DFT results

## BaCdPF [P4/nmm]
r²SCAN results
n(Ba 5p) per atom summed over filled states: 6.0
Ba 5p-band center vs. VBM (occupied states): -12.96 eV
n(Cd 4d) per atom summed over filled states: 10
Cd 4d-band center vs. VBM (occupied states): -8.69 eV
n(P 3p) per atom summed over filled states: 4.7
P 3p-band center vs. VBM (occupied states): -1.89 eV